{"compound": "NaH2AsO4·H2O", "space_group": "P21/m", "system": "(100) surface, ending in half a plane of Na over 2 O, from the bulk band edges", "method": "r2SCAN+rVV10", "E_vac − E_VBM [eV]": 6.74}
{"compound": "orthorhombic CaNi2O5(101) surface", "space_group": "Pmmn", "method": "r2SCAN meta-GGA", "E_vac − E_VBM [eV]": 4.73}
{"compound": "orthorhombic AuCsTe(012) surface", "space_group": "Pmma", "system": "Te termination above Cs, from the bulk band edges", "method": "r2SCAN+rVV10", "E_vac − E_VBM [eV]": 4.39}
{"compound": "trigonal LaO6SbTi(11-20) surface", "space_group": "P312", "system": "2 O termination above O, from the bulk band edges", "method": "HSE06 hybrid DFT", "E_vac − E_VBM [eV]": 8.30}
{"compound": "trigonal Li2O9Ti4(10-14) surface", "space_group": "P-3c1", "method": "r2SCAN meta-GGA", "E_vac − E_VBM [eV]": 7.50}
{"compound": "trigonal O6Sn2Zr(10-11) surface", "space_group": "P-31m", "method": "r2SCAN meta-GGA", "E_vac − E_VBM [eV]": 7.23}
{"compound": "NbS3-I", "space_group": "P-1", "system": "(001) surface, ending in 2 S over 2 S and Nb, from the bulk band edges", "method": "r2SCAN+rVV10", "E_vac − E_VBM [eV]": 5.02}
{"compound": "Se4Te2Zr3", "system": "S incorporated on the Te sublattice in a sheet, x_S = 25%", "method": "r2SCAN+SOC", "E_vac − E_VBM [eV]": 5.34}
{"compound": "Ga3InSe4", "system": "2D sheet", "method": "HISS", "remark": "doubtful", "E_vac − E_VBM [eV]": 6.67}
{"compound": "tetragonal PrRbTe4(001) surface", "space_group": "P4/nbm", "system": "a half-occupied layer of Rb termination above 2 Te, from the bulk band edges", "method": "r2SCAN+rVV10", "remark": "The ionisation energy lies outside the usual range, so it may be wrong; 4f levels left out", "E_vac − E_VBM [eV]": 1.58}
{"compound": "K2H7P3O9", "space_group": "P-1", "system": "(101) surface, ending in H (out of HO) over O, H, HO, P, O (out of HO) and P, from the bulk band edges", "method": "HSE06 hybrid DFT", "E_vac − E_VBM [eV]": 8.03}
{"compound": "cubic Ba2CaO6Te(100) surface", "space_group": "Fm-3m", "system": "CaTeO4 termination above O, from the bulk band edges", "method": "HSE06 hybrid DFT", "E_vac − E_VBM [eV]": 6.32}
{"compound": "Na4Ge2Te5", "space_group": "P-1", "system": "(100) surface", "method": "r2SCAN meta-GGA", "E_vac − E_VBM [eV]": 4.67}
{"compound": "perovskite GaLuO3(100) surface", "space_group": "Pnma", "system": "11.0 Å thick", "method": "r2SCAN+rVV10", "E_vac − E_VBM [eV]": 6.55}
{"compound": "TlGaSe2", "space_group": "I4/mcm", "system": "(100) surface, 4.0 Å film", "method": "MS1", "E_vac − E_VBM [eV]": 5.69}
{"compound": "rhombohedral LuNaPo2(11-20) surface", "space_group": "R-3m", "system": "8.8 Å thick", "method": "PBEsol+D3", "E_vac − E_VBM [eV]": 4.50}